Simulation summary

compound & symmetry & case & theory & result \\
\hline
(001)-oriented SnTaTi surface & No. 139 & film 7.3 angstroms in thickness & DFT (r2SCAN) & mean NN distance 2.820 angstrom; slab thickness between the outermost nuclei 4.578 angstrom; shortest interatomic contact 2.818 angstrom \\
AsCa$_4$ClS$_2$ & No. 139 & - & DD-r²SCANH & computed bandgap energy 2.7 eV \\